When B2 TiPt (Pm-3m) is calculated with r²SCAN (remark: doubtful: two programs disagree under PBEsol), the reflectance at 589 nm is 35.42 %, the real refractive index (589 nm) is 1.578, the real refractive index (193 nm) is 1.762 and the imaginary part of the refractive index at 193 nm is 1.946.
We ran HSE06+BSE on cubic Sr$_{2}$HfPtO$_{6}$ (Fm$\bar{3}$m, No. 225) (at a pressure of 5 GPa) and found that its reflectance at 589 nm is 15.15 % and its real refractive index (589 nm) is 2.275.
When monoclinic CaBi$_{2}$O$_{4}$ (C2/m, No. 12) is calculated with HSE06+BSE, the reflectance at 589 nm is 17.38 % and the real refractive index (589 nm) is 2.430.
We ran LAK on cubic Au$_{3}$PO$_{4}$ (P$\bar{4}$3m, No. 215) and found that its reflectance at 589 nm is 11.57 %, its real refractive index (589 nm) is 1.870, its imaginary part of the refractive index at 589 nm is 0.471, its real refractive index (193 nm) is 2.107 and its imaginary part of the refractive index at 193 nm is 0.656.